HfZr2Se6 (P-31m)
functional: BEEF-vdW
highest Gamma-point phonon wavenumber of the calculated cell: 231.3 cm-1

Cs3Rh2F9 (P63/mmc), at 300 K
functional: DFT (r2SCAN)
median free path of the heat carriers: 9.5 nm
median v_g (heat carriers): 1.3 km/s
median relaxation time of heat-carrying phonons: 7.0 ps

In3Bi2 (C2/c)
functional: r2SCAN+rVV10
volume-specific absorption cross-section σ_abs/V of a small sphere in H₂O (400–700 nm): 10 μm²/μm³
volume-specific absorption cross-section σ_abs/V of a small sphere in H₂O (700–1350 nm): 3.0 μm²/μm³

hexagonal Ti(0001)/tetragonal ZnGeP2(110) interface
functional: r2SCAN+rVV10 with HSE06 band edges
remark: this method failed a lab check: a barrier's change between two metals on one substrate
Schottky barrier Φ_n: 0.923 eV
Schottky barrier Φ_p: 0.944 eV